Within r2SCAN + SOC, holes in Cu2ZnGeTe4 in I-4 (remark: The undoped crystal's own electrons and holes change the coefficient by 10 μV/K or more up to 10²⁰ per cm³ at 300 K, up to 10²⁰ at 600 K and up to 10²⁰ at 900 K, and the second set's often at heavier doping and lower temperature too. Those values, of which some even have their sign reversed, hang on the overlap, and on giving electrons and holes the same relaxation time. r2SCAN can close a real gap. HSE06 gives these bands a gap of 0.37 eV) is found to have a maximum power factor divided by relaxation time at 600 K with a Seebeck coefficient magnitude of at least 100 μV/K of 13 ×10¹⁰ W/(m K² s) and a maximum power factor divided by relaxation time at 900 K with a Seebeck coefficient magnitude of at least 100 μV/K of 36 ×10¹⁰ W/(m K² s).
Sc2SnN in R-3m, no. 166 was studied in DFT-r2SCAN, where its absorption cross section per unit volume of a small sphere in water from 400 to 700 nm equals 17 μm²/μm³ and its absorption cross section per unit volume of a small sphere in water from 700 to 1350 nm equals 5.6 μm²/μm³.
Within DFT-r2SCAN, a neutral vacant C site (next to 2 Fe) in Y2FeC2 in C2/m, no. 12 (calculated in a cell of 30 atoms) is found to have a largest atomic spin magnetic moment of 2.454 Bohr magnetons.
TiVCSi in P-3m1 was studied in r2SCAN+rVV10, where its DOS near EF (about ±0.2 eV) equals 0.420 states/eV per atom.
Within DFT-r2SCAN, Sc2Zr4Al3N3 in C2/c, no. 15 is found to have a distance between the nearest scandium and nitrogen atoms of 2.23 Å, a distance between the nearest zirconium and nitrogen atoms of 2.24 Å and a distance between the nearest zirconium and aluminum atoms of 2.99 Å.
Within r2SCAN+U+rVV10, CsK2MnCl5 in I4/mcm, no. 140 is found to have a largest magnetic moment from the spin density integrated over an atomic sphere of 4.30 Bohr magnetons.
Within DFT-r2SCAN, Y6RuZn5 in Cmmm, no. 65 is found to have a DOS at the Fermi level of 0.59 per eV per atom.
Within DFT-r2SCAN, TaTcIrAl in P42/mmc is found to have a theoretical density of 13.90 g/cc and a mean nearest-neighbour distance of 2.684 Å.
Within DFT-r2SCAN, CaCd4F10 in I4/mmm, no. 139 is found to have a Vzz at the Ca nucleus of -0.21 ×10²¹ V/m², a η of the EFG at Ca of 0.00, an absolute value of eQV_zz/h at the calcium nucleus of 0.206 MHz and a highest pure quadrupole resonance frequency of calcium of 0.044 MHz.
Zr2Pt3Si4 in Cmce, no. 64 was studied in r2SCAN+SOC (remark: doubtful: it includes the strain energy of another functional's geometry), where its formation energy from the elements equals -0.89 eV/atom.
C4H10Cu2I2N2 in C2/c was studied in r2SCAN+rVV10 shifted to the HSE06 gap, where its direct absorption onset at α = 1 μm⁻¹ equals 4.26 eV, its calculated absorption threshold measured from the band-gap energy equals 0.46 eV, its direct absorption onset at α = 10 μm⁻¹ equals 4.78 eV, its linear absorption coefficient (direct transitions, 589 nm) equals 0.00 per μm and its theoretical maximum power conversion efficiency of a 0.5 μm thick solar cell from direct absorption equals 0.0 %.
Within r2SCAN+rVV10 with HSE06 band edges, substitutional As on the Se site in TeSe5 in C2, no. 5 (2b site (0, 0.95, 0.5), under growth conditions most favorable to the defect) is found to have a formation energy at the VBM for charge state -1 of 1.21 eV.
Within DFT-HSE06, a (001)-oriented surface of Tl2Hg3S4 in C2/c, no. 15 (Tl-terminated, with S beneath, from the bulk band edges) is found to have a VBM depth below vacuum of 5.46 eV.
Cs vacancy (Va_Cs) diffusion in rock-salt CsF (q=-1) was studied in RPA+ on r2SCAN's orbitals, where its E_mig for a single NN jump of 4.25 Å equals 0.72 eV.
Within r2SCAN+rVV10, LiCd2AlTe4 in I-4, no. 82 is found to have a calculated minimum direct energy gap of 1.99 eV and a calculated band gap in the presence of spin-orbit coupling of 1.73 eV.
Within HSE06 + SOC, hole-type charge carriers in CdZn3Se4 in P-4m2, no. 115 is found to have a thermopower S with 1e+18 carriers/cm³ at 300 K of 469 μV/K, a thermopower S with 1e+19 carriers/cm³ at 300 K of 284 μV/K and a thermopower S with 1e+20 carriers/cm³ at 300 K of 136 μV/K.
Within r2SCAN+rVV10, C26H22N2O10S2 in P-1, no. 2 is found to have an E_hull of 207 meV/atom, a cohesive energy of 5.11 eV/atom and a theoretical density of 1.65 g/cc.
Within DFT-r2SCAN, V4InGeN2 in P-6m2 is found to have a Vzz at the In nucleus of -23.1 ×10²¹ V/m², a η of the EFG at In of 0.00, an absolute value of eQV_zz/h at the indium nucleus of 431 MHz, a highest pure quadrupole resonance frequency of indium of 71.8 MHz, a Vzz at the Ge nucleus of -19.7 ×10²¹ V/m² and a η of the EFG at Ge of 0.00.
Within r2SCAN+rVV10 with HSE06 band edges, antisite Sb on the Ga sublattice in GaAl3Sb4 in P-43m, no. 215 (remark: further charges may be stable) is found to have an unpaired-electron count n_unp at a net charge of +2 of 0.00, an unpaired-electron count n_unp at a net charge of +1 of 1 and an unpaired-electron count n_unp at a net charge of 0 of 0.00.
Ca2Au6Sn3 in P-62m was studied in DFT-r2SCAN, where its bulk resistivity times mean free path along the axis where the product is largest equals 35.6 ×10⁻¹⁶ Ω m².
Substitutional Tb on the Mg site in MgSiP2 in Pna2_1, no. 33 was studied in DFT-HSE06 (remark: 4f levels left out), where its (+1/0) CTL above the VBM equals 2.05 eV, its (+1/0) CTL below the CBM equals 0.49 eV, its (0/-1) CTL above the VBM equals 2.52 eV and its (0/-1) CTL below the CBM equals 0.03 eV.
LuHO in F-43m, no. 216 was studied in DFT-r2SCAN, where its shear modulus equals 85 GPa and its Young modulus equals 214 GPa.
Within DFT-HSE06, LaO(O2) in Cmcm, no. 63 is found to have a calculated band gap in the presence of spin-orbit coupling of 1.39 eV.
Within DFT-r2SCAN, Rb2GeSi3O9 in P63/m is found to have a √⟨u_c²⟩ of O at 298 K of 0.094 Å and a root-mean-square displacement of oxygen perpendicular to the c axis at 298 K of 0.087 Å.